junction between CdSe and CdMgSe (Cd fraction 0.8125) on a (001) ZnTe substrate by HSE06 + spin-orbit coupling => conduction band offset (Cd0.8125Mg0.1875Se relative to CdSe) 0.209 eV, valence band offset (CdSe relative to Cd0.8125Mg0.1875Se) 0.150 eV, calculated bandgap of CdSe 1.38 eV, calculated bandgap of Cd0.8125Mg0.1875Se 1.74 eV
LaPdZn2 (Cmcm) by DFT (r2SCAN) => plasma frequency 4.01 eV, √⟨v_F²⟩ 5.23 ×10⁵ m/s, product of electrical resistivity ρ and carrier mean free path λ 16.8 ×10⁻¹⁶ Ω m², ωp,min 3.10 eV, plasma frequency along the direction where it is highest 4.74 eV, ρλ product along the best axis 12.5 ×10⁻¹⁶ Ω m²
Y2CoAl3 (R-3m) by DFT (r2SCAN) => nearest-neighbour Co–Al distance 2.70 angstrom, nearest-neighbour Y–Al distance 3.16 angstrom
infinite-layer CaCuO2 by r2SCAN+U => Cu quadrupolar coupling constant CQ (absolute value) 14.1 MHz, frequency of the uppermost Cu NQR line 7.03 MHz, Vzz at the O nucleus 11.3 ×10²¹ V/m², η of the EFG at O 0.38, O quadrupolar coupling constant CQ (absolute value) 6.99 MHz, frequency of the uppermost O NQR line 2.04 MHz
Ba2BeN2 (I4/mmm) by DFT (PBEsol) (remark: doubtful) => static dielectric constant 45.3
Zr4PdPt3 (Pm) by DFT (r2SCAN) => σ_abs/V for a small spherical nanoparticle in water at λ = 400–700 nm 15 μm²/μm³, σ_abs/V for a small spherical nanoparticle in water at λ = 700–1350 nm 5.3 μm²/μm³
Ba2Bi3 (Immm) by r2SCAN+rVV10 => ΔEf -0.95 eV per atom
Ca8IrPd2 (C2/m) by DFT (r2SCAN) => plasma frequency 2.62 eV, √⟨v_F²⟩ 3.72 ×10⁵ m/s, product of electrical resistivity ρ and carrier mean free path λ 28.6 ×10⁻¹⁶ Ω m², ωp,min 2.41 eV, plasma frequency along the direction where it is highest 2.78 eV, ρλ product along the best axis 25.8 ×10⁻¹⁶ Ω m²
Mg4Au2Sn (R-3m) by DFT (r2SCAN) => bandwidth of hyperbolic dispersion 0.00 eV, average interband dielectric loss factor ε″ over the 800–2500 nm band 54
WRh6Sn (P4/mmm) by DFT (r2SCAN) => σ_abs/V for a small spherical nanoparticle in water at λ = 400–700 nm 7.5 μm²/μm³, σ_abs/V for a small spherical nanoparticle in water at λ = 700–1350 nm 2.4 μm²/μm³
ZrCrSi (P4/nmm) by DFT (r2SCAN) => ΔEf -0.66 eV per atom
YAl2N3 (Cmc21), at 300 K by DFT (r2SCAN) => a-axis lattice thermal conductivity 16 W/(m K), LTC along the b-axis 19 W/(m K), lattice thermal conductivity along the c axis 22 W/(m K)
ordered Zr0.25Ti0.75O2 (P2) by hybrid DFT (HSE06) => calculated direct gap Eg^dir 4.40 eV, calculated Eg (with SOC) 4.40 eV, density 4.71 g cm⁻³, energy relative to competing phases 42 meV per atom
Ba2Sr6In (Pm) by DFT (r2SCAN) => magnetization M 0.00 μ_B/atom
Bi2O2(SeO4) (Ccce) by DFT (r2SCAN) => band gap pressure coefficient 1.4 meV/GPa, calculated hydrostatic deformation potential of the gap (dE_g/dlnV) -0.16 eV, calculated logarithmic volume derivative of the minimum direct bandgap -0.12 eV, bulk modulus B 116 GPa
TlMgBiI6 (P312) by DFT (r2SCAN) => ΔEf -0.95 eV per atom
ordered Mg0.25Cd0.75Se (C2/m), uniaxial [100] strain of +1% by hybrid DFT (HSE06) => calculated bandgap energy 0.66 eV
Y3Cu3Al8 (Immm) by DFT (r2SCAN) => interband imaginary permittivity ε″ at 0.5 eV 44, interband imaginary permittivity ε″ at 0.75 eV 38, interband imaginary permittivity ε″ at 1 eV 34, interband imaginary permittivity ε″ at 1.25 eV 31, interband imaginary permittivity ε″ at 1.5 eV 27, interband imaginary permittivity ε″ at 2 eV 28
CdH10C8O12 (P-1) by r2SCAN+rVV10 => per-atom electron population of the occupied O(2p) states 4.8, occupied O 2p band centre relative to the VBM -4.75 eV
C10H16N6O6 (P21/c) by r2SCAN+rVV10 => average QTAIM charge of C 0.46 e, average QTAIM charge of H 0.16 e, average QTAIM charge of O -0.58 e, average QTAIM charge of N -0.61 e
HgCd4S5 (R3m) by r2SCAN+rVV10 shifted to the HSE06 gap => calculated offset of the absorption onset above the band gap 0.03 eV, direct absorption edge (α = 10 μm⁻¹) 2.99 eV, absorption coefficient at 589 nm from direct transitions 6.7 per μm, ideal PCE at 0.5 μm absorber thickness (direct transitions only) 29.9 %
YAg2Al2 (P4/nmm) by DFT (r2SCAN) => C11 124 GPa, C12 64.0 GPa, C13 83.1 GPa, C33 115 GPa, C44 42.2 GPa, C66 40.1 GPa
ditellurium bromide (Te2Br) (Pnma) by r2SCAN+rVV10 shifted to the HSE06 gap => refractive index along the a axis at 589 nm 4.41, real part of the refractive index for E ∥ b at 589 nm 4.82, refractive index for 589 nm light polarised parallel to the c-axis 4.94
orthorhombic Zr3AlN(001)/orthorhombic AlGaN2(010) [wurtzite (10-10)] interface by r2SCAN+rVV10 with HSE06 band edges (remark: this method failed a lab check: a barrier's change between two metals on one substrate) => Schottky barrier height for electrons 1.81 eV, Schottky barrier height for holes 2.58 eV